Within r2SCAN, Sr2AuIn2 in #12 is found to have an energy above the convex hull of 68 meV atom⁻¹, a crystal binding energy relative to isolated atoms of 3.00 eV atom⁻¹, a DOS at the Fermi level of 0.61 per eV per atom, a band value of the electronic specific heat coefficient of 7.20 mJ/(mol K²), a mass density of 6.60 g cm⁻³ and a formation enthalpy with spin-orbit coupling of -0.644 eV atom⁻¹. Gd2Ni7 in #166 was studied in r2SCAN, where its energy above the convex hull equals 0.0 meV atom⁻¹, its crystal binding energy relative to isolated atoms equals 4.82 eV atom⁻¹, its DOS at the Fermi level equals 0.78 per eV per atom, its band value of the electronic specific heat coefficient equals 16.47 mJ/(mol K²) and its mass density equals 9.62 g cm⁻³. Sc3AuC in P-6 was studied in r2SCAN, where its energy above the convex hull equals 79 meV atom⁻¹, its crystal binding energy relative to isolated atoms equals 5.31 eV atom⁻¹, its DOS at the Fermi level equals 0.90 per eV per atom, its band value of the electronic specific heat coefficient equals 10.65 mJ/(mol K²), its mass density equals 6.56 g cm⁻³ and its formation enthalpy with spin-orbit coupling equals -0.710 eV atom⁻¹. SrYMgIn in P4mm was studied in r2SCAN, where its energy above the convex hull equals 58 meV atom⁻¹, its crystal binding energy relative to isolated atoms equals 2.85 eV atom⁻¹, its DOS at the Fermi level equals 0.51 per eV per atom, its band value of the electronic specific heat coefficient equals 4.84 mJ/(mol K²) and its mass density equals 4.28 g cm⁻³. Within r2SCAN, Mn2Rh5AlB2 in #127 is found to have an energy above the convex hull of 0.0 meV atom⁻¹, a crystal binding energy relative to isolated atoms of 5.63 eV atom⁻¹, a DOS at the Fermi level of 0.28 per eV per atom, a band value of the electronic specific heat coefficient of 6.6 mJ/(mol K²) and a mass density of 9.00 g cm⁻³. Mg4IrPt3 in P4/mmm was studied in r2SCAN, where its energy above the convex hull equals 26 meV atom⁻¹, its crystal binding energy relative to isolated atoms equals 4.63 eV atom⁻¹, its DOS at the Fermi level equals 0.30 per eV per atom, its band value of the electronic specific heat coefficient equals 5.60 mJ/(mol K²), its mass density equals 11.94 g cm⁻³ and its formation enthalpy with spin-orbit coupling equals -0.721 eV atom⁻¹. Within r2SCAN, Ca2Cu2Ga in #71 is found to have an energy above the convex hull of 0.0 meV atom⁻¹, a crystal binding energy relative to isolated atoms of 3.26 eV atom⁻¹, a DOS at the Fermi level of 0.42 per eV per atom, a band value of the electronic specific heat coefficient of 4.95 mJ/(mol K²) and a mass density of 4.49 g cm⁻³. Ca4Pt in #221 was studied in r2SCAN, where its energy above the convex hull equals 45 meV atom⁻¹, its crystal binding energy relative to isolated atoms equals 3.28 eV atom⁻¹, its DOS at the Fermi level equals 0.61 per eV per atom, its band value of the electronic specific heat coefficient equals 7.15 mJ/(mol K²), its mass density equals 3.26 g cm⁻³ and its formation enthalpy with spin-orbit coupling equals -0.447 eV atom⁻¹. Within r2SCAN, Zr4V3WFe4 in Amm2 is found to have an energy above the convex hull of 19 meV atom⁻¹, a crystal binding energy relative to isolated atoms of 5.39 eV atom⁻¹, a DOS at the Fermi level of 0.71 per eV per atom, a band value of the electronic specific heat coefficient of 20.2 mJ/(mol K²), a mass density of 7.97 g cm⁻³ and a formation enthalpy with spin-orbit coupling of -0.104 eV atom⁻¹. Li4RhAgSn2 in #115 was studied in r2SCAN, where its energy above the convex hull equals 9 meV atom⁻¹, its crystal binding energy relative to isolated atoms equals 3.08 eV atom⁻¹, its DOS at the Fermi level equals 0.35 per eV per atom, its band value of the electronic specific heat coefficient equals 6.56 mJ/(mol K²), its mass density equals 6.04 g cm⁻³ and its formation enthalpy with spin-orbit coupling equals -0.433 eV atom⁻¹. Within r2SCAN, MnRhTiS4 in #8 is found to have an energy above the convex hull of 58 meV atom⁻¹, a crystal binding energy relative to isolated atoms of 4.68 eV atom⁻¹, a DOS at the Fermi level of 0.27 per eV per atom, a band value of the electronic specific heat coefficient of 4.41 mJ/(mol K²) and a mass density of 4.60 g cm⁻³. Ni4GaP in #26 was studied in r2SCAN, where its energy above the convex hull equals 53 meV atom⁻¹, its crystal binding energy relative to isolated atoms equals 4.55 eV atom⁻¹, its DOS at the Fermi level equals 0.29 per eV per atom, its band value of the electronic specific heat coefficient equals 4.20 mJ/(mol K²) and its mass density equals 8.16 g cm⁻³. Cu2FeAl in P4/mmm was studied in r2SCAN, where its energy above the convex hull equals 86 meV atom⁻¹, its crystal binding energy relative to isolated atoms equals 4.12 eV atom⁻¹, its DOS at the Fermi level equals 0.48 per eV per atom, its band value of the electronic specific heat coefficient equals 4.56 mJ/(mol K²) and its mass density equals 7.21 g cm⁻³. Within r2SCAN, Ta3Ir4Zn in #123 is found to have an energy above the convex hull of 66 meV atom⁻¹, a crystal binding energy relative to isolated atoms of 7.31 eV atom⁻¹, a DOS at the Fermi level of 0.73 per eV per atom, a band value of the electronic specific heat coefficient of 13.68 mJ/(mol K²), a mass density of 18.65 g cm⁻³ and a formation enthalpy with spin-orbit coupling of -0.580 eV atom⁻¹. Zr4FeSi in #124 was studied in r2SCAN, where its energy above the convex hull equals 78 meV atom⁻¹, its crystal binding energy relative to isolated atoms equals 5.73 eV atom⁻¹, its DOS at the Fermi level equals 0.58 per eV per atom, its band value of the electronic specific heat coefficient equals 8.16 mJ/(mol K²) and its mass density equals 6.43 g cm⁻³. Sr4Mg3In in #123 was studied in r2SCAN, where its energy above the convex hull equals 57 meV atom⁻¹, its crystal binding energy relative to isolated atoms equals 2.02 eV atom⁻¹, its DOS at the Fermi level equals 0.79 per eV per atom, its band value of the electronic specific heat coefficient equals 14.88 mJ/(mol K²) and its mass density equals 3.11 g cm⁻³. Within r2SCAN, Ba2SrRuO6 in #87 is found to have an energy above the convex hull of 2 meV atom⁻¹, a crystal binding energy relative to isolated atoms of 5.27 eV atom⁻¹, a DOS at the Fermi level of 0.53 per eV per atom, a band value of the electronic specific heat coefficient of 12.4 mJ/(mol K²) and a mass density of 5.99 g cm⁻³. BaY4Ag5 in #123 was studied in r2SCAN, where its energy above the convex hull equals 28 meV atom⁻¹, its crystal binding energy relative to isolated atoms equals 3.57 eV atom⁻¹, its DOS at the Fermi level equals 0.70 per eV per atom, its band value of the electronic specific heat coefficient equals 16.6 mJ/(mol K²) and its mass density equals 6.74 g cm⁻³. Nb2MoMn in #225 was studied in r2SCAN, where its energy above the convex hull equals 72 meV atom⁻¹, its crystal binding energy relative to isolated atoms equals 5.45 eV atom⁻¹, its DOS at the Fermi level equals 0.39 per eV per atom, its band value of the electronic specific heat coefficient equals 3.64 mJ/(mol K²) and its mass density equals 8.91 g cm⁻³. MgNiCu2 in P4/mmm was studied in r2SCAN, where its energy above the convex hull equals 53 meV atom⁻¹, its crystal binding energy relative to isolated atoms equals 3.60 eV atom⁻¹, its DOS at the Fermi level equals 0.23 per eV per atom, its band value of the electronic specific heat coefficient equals 2.16 mJ/(mol K²) and its mass density equals 7.06 g cm⁻³. Within r2SCAN, Sc2MgAu4In in #166 is found to have an energy above the convex hull of 17 meV atom⁻¹, a crystal binding energy relative to isolated atoms of 3.98 eV atom⁻¹, a DOS at the Fermi level of 0.42 per eV per atom, a band value of the electronic specific heat coefficient of 7.92 mJ/(mol K²), a mass density of 11.25 g cm⁻³ and a formation enthalpy with spin-orbit coupling of -0.760 eV atom⁻¹. Sr2Pd4Sn3Si in P-4m2 was studied in r2SCAN, where its energy above the convex hull equals 57 meV atom⁻¹, its crystal binding energy relative to isolated atoms equals 4.14 eV atom⁻¹, its DOS at the Fermi level equals 0.45 per eV per atom, its band value of the electronic specific heat coefficient equals 10.6 mJ/(mol K²), its mass density equals 7.37 g cm⁻³ and its formation enthalpy with spin-orbit coupling equals -0.693 eV atom⁻¹. Nb2NiSe6 in #12 was studied in r²SCAN+rVV10, where its energy above the convex hull equals 14 meV atom⁻¹, its crystal binding energy relative to isolated atoms equals 4.64 eV atom⁻¹, its DOS at the Fermi level equals 0.20 per eV per atom, its band value of the electronic specific heat coefficient equals 4.23 mJ/(mol K²) and its mass density equals 6.09 g cm⁻³. La5IrSi2 in #62 was studied in r2SCAN, where its energy above the convex hull equals 0.0 meV atom⁻¹, its crystal binding energy relative to isolated atoms equals 5.26 eV atom⁻¹, its DOS at the Fermi level equals 0.65 per eV per atom, its band value of the electronic specific heat coefficient equals 12.32 mJ/(mol K²), its mass density equals 6.75 g cm⁻³ and its formation enthalpy with spin-orbit coupling equals -0.737 eV atom⁻¹.